Simulation summary

ZrSn5S12 in P2/m, #10, (001)-oriented surface by HSE06, with the vacuum from r2SCAN+rVV10 → HSE06 depth of the valence band maximum below the vacuum level 6.88 eV, depth of the HSE06 conduction band edge below the vacuum level at the most stable surface 5.47 eV
NeArAs4O6 in Cm, #8, (010)-oriented surface by HSE06, with the vacuum from r2SCAN+rVV10 → HSE06 depth of the valence band maximum below the vacuum level 6.81 eV, depth of the HSE06 conduction band edge below the vacuum level at the most stable surface 1.32 eV
Y2MoTe3O12 in Pnma, #62, (100)-oriented surface by HSE06, with the vacuum from r2SCAN+rVV10 → HSE06 depth of the valence band maximum below the vacuum level 7.49 eV, depth of the HSE06 conduction band edge below the vacuum level at the most stable surface 3.35 eV
alpha-ZrNBr, (001)-oriented surface by HSE06, with the vacuum from r2SCAN+rVV10 → HSE06 depth of the valence band maximum below the vacuum level 7.11 eV, depth of the HSE06 conduction band edge below the vacuum level at the most stable surface 4.22 eV
LiBiO3 in C2/m, #12, (001)-oriented surface by HSE06, with the vacuum from r2SCAN+rVV10 → HSE06 depth of the valence band maximum below the vacuum level 7.98 eV, depth of the HSE06 conduction band edge below the vacuum level at the most stable surface 5.55 eV
Li2PbZn3Cl12 in P2/m, #10, (001)-oriented surface by HSE06, with the vacuum from r2SCAN+rVV10 → HSE06 depth of the valence band maximum below the vacuum level 8.54 eV, surface electron affinity χ calculated with HSE06 6.27 eV
Zn2GeS4 in I-42m, #121, (101)-oriented surface by HSE06, with the vacuum from r2SCAN → HSE06 depth of the valence band maximum below the vacuum level 7.12 eV, surface electron affinity χ calculated with HSE06 3.50 eV
CuScS2 in P2/m, (001) surface by HSE06, with the vacuum from r2SCAN+rVV10 → HSE06 depth of the valence band maximum below the vacuum level 5.52 eV, depth of the HSE06 conduction band edge below the vacuum level at the most stable surface 3.90 eV
Al3AsTe3 in Cm, #8, (001)-oriented surface by HSE06, with the vacuum from r2SCAN+rVV10 → HSE06 depth of the valence band maximum below the vacuum level 5.28 eV, depth of the HSE06 conduction band edge below the vacuum level at the most stable surface 4.10 eV
Nb2MoO6(SeO3)(SeO4) in C2, #5, (001)-oriented surface by HSE06, with the vacuum from r2SCAN+rVV10 → HSE06 depth of the valence band maximum below the vacuum level 9.83 eV, depth of the HSE06 conduction band edge below the vacuum level at the most stable surface 5.73 eV
MgSnO3 in R3c, #161, (11-20)-oriented surface, against: InP by HSE06, with the vacuum from r2SCAN+rVV10 → HSE06 depth of the valence band maximum below the vacuum level 9.06 eV, surface electron affinity χ calculated with HSE06 4.85 eV
YBi2O4I in P4/mmm, #123, (100)-oriented surface, against: water by HSE06, with the vacuum from r2SCAN+rVV10 → HSE06 depth of the valence band maximum below the vacuum level 5.52 eV, surface electron affinity χ calculated with HSE06 3.15 eV
BiInP2S6 in P21, #4, (10-1)-oriented surface by HSE06, with the vacuum from r2SCAN+rVV10 → HSE06 depth of the valence band maximum below the vacuum level 5.73 eV, depth of the HSE06 conduction band edge below the vacuum level at the most stable surface 3.72 eV